r2SCAN run on rock-salt HfN (Fm-3m, cubic) finished: electron-phonon coupling constant λ = 0.965, electrons' mean free path at 300 K = 4.343 nm
PBE run on Pt₂Ba (P4₃32, cubic) finished: density = 10.58 g/cm³, energy above competing phases = 239 meV/atom, cohesive energy = 4.85 eV/atom, states at Fermi level = 1.00 per eV per atom